{"compound": "GeMoSe5", "space_group": "R3m", "method": "r²SCAN+rVV10", "magnetic moment [μB per formula unit]": 0.00}